First-principles data

Hf5NbRu4 (space group P4/mmm) by DFT (r2SCAN) -> nearest-neighbour bond length d(Hf–Ru) 2.79 Å, nearest-neighbour bond length d(Hf–Nb) 2.97 Å
Ba3In2Ga2Ge4 (space group P-3m1) by DFT (r2SCAN) -> 5d-projected local density of states at the Fermi level per eV per barium atom 0.51, 5s-projected local density of states at the Fermi level per eV per indium atom 0.028, 5p-projected local density of states at the Fermi level per eV per indium atom 0.041, 4s-projected local density of states at the Fermi level per eV per gallium atom 0.066, 4p-projected local density of states at the Fermi level per eV per gallium atom 0.43, 4s-projected local density of states at the Fermi level per eV per germanium atom 0.025
N2TiZr (0001) (space group R-3m), top layer a half-occupied layer of Ti, then N by DFT (r2SCAN) -> work function φ 3.7 eV
C2GaSZr4 (space group P-6m2) by DFT (PBEsol) -> ρ(300 K) 25 uOhm cm